DFT results

r2SCAN meta-GGA gives AgPbF₆ (#2) a maximum magnetic moment on an individual atom of 0.59 Bohr magnetons, a magnetization of 0.00 T and an energy of the lowest non-ferromagnetic order relative to the ferromagnetic state of -3 meV per magnetic atom.

r2SCAN meta-GGA gives VTeSe (#156) (remark: the magnetic order is undecided) a maximum magnetic moment on an individual atom of 1.41 Bohr magnetons, a magnetization of 0.20 T, a magnitude of the spin polarization at the Fermi level of 69 % and an energy of the lowest non-ferromagnetic order relative to the ferromagnetic state of 2 meV per magnetic atom.